- Ni8RhS8 [Fm-3m]: DFT-r2SCAN energy above hull (E_hull) 0.0 meV atom⁻¹, E_coh per atom 4.39 eV per atom, density of states at the Fermi level 0.74 per eV per atom, γ_bare 29.8 mJ/(mol K²), crystallographic density Dx 5.51 g/cm3
- Au10In3 [P63/m]: DFT-r2SCAN energy above hull (E_hull) 0.0 meV atom⁻¹, E_coh per atom 3.32 eV per atom, density of states at the Fermi level 0.29 per eV per atom, γ_bare 9.0 mJ/(mol K²), crystallographic density Dx 16.18 g/cm3, formation energy with SOC -0.131 eV per atom
- monoclinic PdSiTe4 [C2/m, No. 12]: r2SCAN+rVV10 energy above hull (E_hull) 34 meV atom⁻¹, E_coh per atom 3.39 eV per atom, density of states at the Fermi level 0.16 per eV per atom, γ_bare 2.22 mJ/(mol K²), crystallographic density Dx 6.82 g/cm3, formation energy with SOC -0.180 eV per atom
- tetragonal CuZn2GaS4 [I-42m, No. 121]: DFT-r2SCAN vibrational entropy at 50 K 24.0 J/(mol K), vibrational entropy at 100 K 74.4 J/(mol K), vibrational entropy at 200 K 165.6 J/(mol K), vibrational entropy at 298 K 233.6 J/(mol K), vibrational entropy at 600 K 365.6 J/(mol K), vibrational entropy at 1000 K 465.6 J/(mol K)
- rhombohedral TaNb2WC4 [R3m, No. 160], ordered R3m structure with 20% unlike-atom pairs: PBEsol+DMFT electronic heat capacity coefficient 6.104 mJ/(mol K²)
- tetragonal Pd5AlSe [P4/mmm, No. 123]: DFT-r2SCAN energy above hull (E_hull) 14 meV atom⁻¹, E_coh per atom 4.29 eV per atom, density of states at the Fermi level 0.52 per eV per atom, γ_bare 8.54 mJ/(mol K²), crystallographic density Dx 9.61 g/cm3
- Cs2BaPb4 [Cmcm]: DFT-r2SCAN energy above hull (E_hull) 52 meV atom⁻¹, E_coh per atom 2.55 eV per atom, density of states at the Fermi level 0.26 per eV per atom, γ_bare 4.27 mJ/(mol K²), crystallographic density Dx 6.26 g/cm3, formation energy with SOC -0.489 eV per atom
- monoclinic ZrTi5N6 [C2/m, No. 12]: PBEsol+DMFT at 600 K with a fixed double counting relative DMFT spectral weight of the magnetic ions at the poorer gap edge (taken as 0 for no gap or a gap set by a wide band) 0.00 %, electronic heat capacity coefficient by DMFT 13.4 mJ/(mol K²)
- La6In2Ge [P-62m]: DFT-r2SCAN energy above hull (E_hull) 11 meV atom⁻¹, E_coh per atom 4.16 eV per atom, density of states at the Fermi level 0.73 per eV per atom, γ_bare 15.39 mJ/(mol K²), crystallographic density Dx 6.29 g/cm3
- orthorhombic KCu2Cl4 [Fddd, No. 70]: r2SCAN+U+rVV10 energy above hull (E_hull) 76 meV atom⁻¹, density of states at the Fermi level 0.75 per eV per atom, γ_bare 12.46 mJ/(mol K²), crystallographic density Dx 3.08 g/cm3
- Pa2ZnAl3 [P63/mmc]: DFT-r2SCAN energy above hull (E_hull) 0.0 meV atom⁻¹, E_coh per atom 4.47 eV per atom, density of states at the Fermi level 0.82 per eV per atom, γ_bare 11.64 mJ/(mol K²), crystallographic density Dx 8.72 g/cm3, formation energy with SOC -0.304 eV per atom
- MgGaVO4 [P4122]: r2SCAN+U heat capacity Cv at 50 K 7.7 J/(mol K), heat capacity Cv at 100 K 35.7 J/(mol K), heat capacity Cv at 200 K 93.8 J/(mol K), heat capacity Cv at 298 K 126.7 J/(mol K), heat capacity Cv at 600 K 159.6 J/(mol K), heat capacity Cv at 1000 K 169.4 J/(mol K)